Simulation summary

Calculations on rhombohedral ScNaS2 (space group R-3m) with GGA-PBEsol yield a unit-cell volume (hexagonal axes) of 290.4 Å³ and a number of atoms in the cell of 12.